Computed values

rhombohedral Ba3As2O8(0001) on a tetragonal TlInSe2(110) substrate by r2SCAN+rVV10 → work per unit area to separate the interface into two free surfaces 0.39 J m-2, minimum interfacial distance 2.66 angstrom, interfacial dipole shift -1.42 eV
BaBAsS4 (Pnma, #62), at a temperature of 300 K by r2SCAN+rVV10 → median mean free path of heat-carrying phonons 19 nm, median speed of heat-carrying phonons 2.0 km s⁻¹, median phonon scattering time for heat-carrying modes 8.8 ps